Simulation summary

Q: What does r²SCAN give for Ca3Mg2AgTl6Al3 (F222, no. 22)?
A: The unit-cell volume (Z = 4) is 1513 Å³.

Task: estimate the r²SCAN result for Na2USiO6 (P21/m, no. 11).
Answer: unit-cell volume (20 atoms) 283.4 Å³

Q: What does r²SCAN give for AgSbSe (C2/m, no. 12)?
A: The unit-cell volume is 313.9 Å³ and the number of atoms in the cell is 12.

Q: What does r²SCAN give for Ti2GeSi (Amm2)?
A: The unit-cell volume is 122.6 Å³, the number of formula units Z is 2 and the volume per atom is 15.33 Å³.

Task: estimate the r²SCAN result for Ba8HfSn7O24 (I4/mmm).
Answer: unit-cell volume (Z = 2) 1133 Å³

Q: What does MACE-MPA-0 (machine-learned potential) give for intermetallic Al9Ni4Pt2 (R3, no. 146)?
A: The unit-cell volume (hexagonal axes) is 662.3 Å³ and the number of formula units Z is 3.

Q: What does EAM (force field) give for intermetallic Co3Cu3Al2 (Fmmm, no. 69)?
A: The unit-cell volume (Z = 4) is 408.7 Å³.

Task: estimate the LDA result for Ba2HfTaO6 (barium hafnium tantalum oxide) (Fm-3m, no. 225).
Answer: unit-cell volume 538.1 Å³, number of atoms in the cell 40 and volume per atom 13.45 Å³

Q: What does vdW-DF give for L12 CoPt3?
A: The unit-cell volume (Z = 1) is 61.50 Å³.

Task: estimate the r²SCAN result for chalcopyrite MgSiP2 (I-42d, no. 122).
Answer: unit-cell volume (Z = 4) 333.8 Å³ and volume per atom 20.86 Å³

Q: What does HSE06 give for intermetallic Ti3Ag (P4/mmm, no. 123)?
A: The unit-cell volume is 68.63 Å³ and the number of atoms in the cell is 4.

Q: What does r²SCAN give for Sr2IrO4 (I4/mmm)?
A: The unit-cell volume (14 atoms) is 195.7 Å³.

Task: estimate the r2SCAN+U result for BaMoO3 (barium molybdenum oxide) (P4/mbm, no. 127).
Answer: unit-cell volume (Z = 2) 136.4 Å³ and volume per atom 13.64 Å³

Q: What does r2SCAN+U give for Na2NiMn4Cl13 (P-1)?
A: The unit-cell volume (Z = 2) is 972.0 Å³ and the volume per atom is 24.30 Å³.

Q: What does PBEsol give for Tl2NiCl5 (thallium nickel chloride) (I4mm, no. 107)?
A: The unit-cell volume (Z = 2) is 425.4 Å³.

Q: What does r²SCAN give for WMo3C2 (tungsten molybdenum carbide) (Pc, no. 7)?
A: The unit-cell volume is 149.0 Å³ and the number of atoms in the cell is 12.

Task: estimate the rev-vdW-DF2 result for CaHf2O2N2 (R-3m, no. 166).
Answer: unit-cell volume (hexagonal axes, 21 atoms) 261.7 Å³

Task: estimate the WC result for YAlB2O6 (R-3, no. 148).
Answer: unit-cell volume (hexagonal axes) 290.8 Å³, number of atoms in the cell 30 and volume per atom 9.695 Å³

Q: What does r²SCAN give for intermetallic V2Ir5Mn (Amm2, no. 38) (remark: doubtful)?
A: The unit-cell volume is 220.3 Å³ and the number of atoms in the cell is 16.

Task: estimate the rVV10 result for ZrSSe (P3m1, no. 156).
Answer: unit-cell volume (Z = 1) 73.66 Å³

Q: What does r2SCAN-L give for Ca4Cu (Pm-3m)?
A: The unit-cell volume (Z = 1) is 181.5 Å³.

Q: What does SevenNet-l3i5+D3(BJ) (machine-learned potential) give for SnCl3F3Si (C2/m, no. 12)?
A: The unit-cell volume is 782.1 Å³ and the number of atoms in the cell is 32.

Q: What does PBE give for Sc2BN3 (C2/m, no. 12)?
A: The unit-cell volume (Z = 4) is 255.7 Å³.

Q: What does PBEsol give for intermetallic Ti3Ru4Al (R-3m, no. 166)?
A: The unit-cell volume (hexagonal axes) is 333.3 Å³, the number of atoms in the cell is 24 and the volume per atom is 13.89 Å³.